Simulation summary

We ran r²SCAN+U on 2H-CuFeO2 [P63/mmc] and found that its phonon entropy at 50 K is 7.6 J/(mol K), its phonon entropy at 100 K is 25.2 J/(mol K), its phonon entropy at 200 K is 59.2 J/(mol K), its phonon entropy at 298 K is 88.0 J/(mol K), its phonon entropy at 600 K is 148.8 J/(mol K) and its phonon entropy at 1000 K is 197.6 J/(mol K). Experiment gives CuFeO2 (R-3m) a standard entropy of 88.7 J/(mol K). When Cr4 Mn1 Se8 Zn1 [F-43m, cubic] is calculated with DFT-r2SCAN, the phonon entropy at 50 K is 39 J/(mol K), the phonon entropy at 100 K is 140 J/(mol K), the phonon entropy at 200 K is 321 J/(mol K), the phonon entropy at 298 K is 447 J/(mol K), the phonon entropy at 600 K is 682 J/(mol K) and the phonon entropy at 1000 K is 858 J/(mol K). We ran r²SCAN+rVV10 on Cs2ZrCl6 [Fm-3m] and found that its phonon entropy at 50 K is 71.1 J/(mol K), its phonon entropy at 100 K is 162.9 J/(mol K), its phonon entropy at 200 K is 289.8 J/(mol K), its phonon entropy at 298 K is 372.6 J/(mol K), its phonon entropy at 600 K is 525.6 J/(mol K) and its phonon entropy at 1000 K is 639.0 J/(mol K). When Co1 Ga2 O4 [Imma, orthorhombic] is calculated with r²SCAN+U, the phonon entropy at 50 K is 4.2 J/(mol K), the phonon entropy at 100 K is 23.1 J/(mol K), the phonon entropy at 200 K is 72.8 J/(mol K), the phonon entropy at 298 K is 119.7 J/(mol K), the phonon entropy at 600 K is 224.0 J/(mol K) and the phonon entropy at 1000 K is 309.4 J/(mol K).